Simulation summary

Cl2NbO (C2)
functional: r2SCAN+rVV10
formation energy relative to the convex hull: 0.0 meV per atom
cohesive energy of the solid: 5.19 eV/atom
crystal density: 3.71 g/cm3

H8MgSr3 (P63mc)
functional: r²SCAN
formation energy relative to the convex hull: 28 meV per atom
cohesive energy of the solid: 2.69 eV/atom
crystal density: 3.20 g/cm3

Hf2N2O (P1)
functional: r²SCAN
formation energy relative to the convex hull: 6 meV per atom
cohesive energy of the solid: 7.49 eV/atom
crystal density: 10.48 g/cm3
formation energy per atom including spin-orbit coupling: -2.460 eV/atom

C18H24K2O8S2 (P-1)
functional: r2SCAN+rVV10
formation energy relative to the convex hull: 119 meV per atom
cohesive energy of the solid: 4.67 eV/atom
crystal density: 1.63 g/cm3

Cl4Fr (P1)
functional: r2SCAN+rVV10
formation energy relative to the convex hull: 23 meV per atom
crystal density: 3.56 g/cm3
formation energy per atom including spin-orbit coupling: -1.065 eV/atom

C3H6ClNO (P21/c)
functional: r2SCAN+rVV10
formation energy relative to the convex hull: 199 meV per atom
cohesive energy of the solid: 4.26 eV/atom
crystal density: 1.52 g/cm3

C4H9NO3 (P212121)
functional: r2SCAN+rVV10
formation energy relative to the convex hull: 111 meV per atom
cohesive energy of the solid: 4.38 eV/atom
crystal density: 1.47 g/cm3

Ba6PdSe5 (C2/m)
functional: r2SCAN+rVV10
formation energy relative to the convex hull: 41 meV per atom
cohesive energy of the solid: 4.66 eV/atom
crystal density: 5.14 g/cm3